Co3Cu [P-6m2] | DFT-PBE | cell volume: 44.50 Å³ | number of formula units Z: 1
titanic chloride [#13] | r2SCAN+D3(BJ) | cell volume V (10 atoms): 244.8 Å³
MgCd2ZnS4 [#160] | DFT (LDA) | cell volume (hexagonal axes): 537.7 Å³ | number of formula units Z: 3 | volume per atom: 22.41 Å³
Fe2PdSb6 [#18] | r2SCAN+rVV10 | volume of the conventional unit cell: 383.8 Å³ | number of formula units Z: 2
silver(I) telluride [#63] | DFT-HSE06 | volume of the conventional unit cell: 340.3 Å³ | number of atoms in the cell: 12 | volume per atom: 28.36 Å³
MgHg2STe2 [Cm] | DFT-r2SCAN | cell volume V (Z = 2): 373.9 Å³ | volume per atom: 31.16 Å³
ZrOs2 [P63/mmc] | PET-OMat-S (machine-learned potential) | unit cell volume: 204.2 Å³ | number of atoms in the cell: 12 | volume per atom: 17.02 Å³
CoTa2S6 [#11] | r2SCAN+rVV10 | unit cell volume: 336.6 Å³ | number of atoms in the cell: 18
cubic calcium zirconium oxide [#221] | optB88-vdW | unit cell volume: 70.82 Å³ | number of atoms in the cell: 5
FeO [C2/c] | B3LYP | cell volume V: 169.4 Å³ | number of formula units Z: 8
Ag2HgGeSeTe3 [#8] | DFT-r2SCAN | unit cell volume: 490.9 Å³ | number of formula units Z: 2
TiSi2C3 [I-4m2] | DFT-PBE | volume of the conventional unit cell (12 atoms): 137.5 Å³ | volume per atom: 11.46 Å³
Sr2TiSnO6 [Pmm2] | DFT-r2SCAN | conventional cell volume (Z = 1): 127.6 Å³
Ba3N [#67] | DFT-PBEsol | unit-cell volume (16 atoms): 632.2 Å³ | volume per atom: 39.52 Å³
RbInTe2 [I4/mcm] | DFT-HSE06 | unit cell volume (Z = 4): 604.2 Å³
Pd3TeSe5 [R3] | DFT-r2SCAN | conventional cell volume (hexagonal axes): 572.8 Å³ | number of formula units Z: 3